DFT results

| Compound | Functional | Remark | Hole barrier [eV] |
|---|---|---|---|
| crystalline WZrC2 on amorphous HfO2 with 4.5 O/nm² between them | r²SCAN with HSE06 band edges | a learned potential made the glass; doubtful | 4.048 |
| W(110)/monolayer BiOBr junction | r²SCAN+rVV10 with HSE06 band edges | this method failed a lab check: a barrier's change between two contacts, against spectra | 3.66 |
| crystalline HfW–a-HfO2 interface, with 4.5 O/nm² at the interface | r²SCAN with HSE06 band edges | a learned potential made the glass; doubtful | 4.104 |
| a-Al0.8Zn0.2O1.4–GaN interface | r²SCAN with hybrid band edges | a learned potential made the glass | 1.344 |
| a-Al0.9B0.1O0.6N0.6–GaN interface | r²SCAN with hybrid band edges | a learned potential made the glass | 0.039 |
| Ir3W on amorphous HfO2 | r²SCAN with HSE06 band edges | a learned potential made the glass; doubtful | 3.177 |
| W3N on amorphous HfO2 | r²SCAN with HSE06 band edges | a learned potential made the glass; doubtful | 3.953 |
| Ru(10-10)/monolayer BiOI junction | r²SCAN+rVV10 with HSE06 band edges | this method failed a lab check: a barrier's change between two contacts, against spectra | 2.48 |